We ran r2SCAN on AgCu2Pd5La2 (P4/mbm, tetragonal) and found that its DOS at E_F is 0.31 per eV per atom.

We ran r2SCAN on AgCu10La (Pmmm, orthorhombic) and found that its DOS at E_F is 0.30 per eV per atom.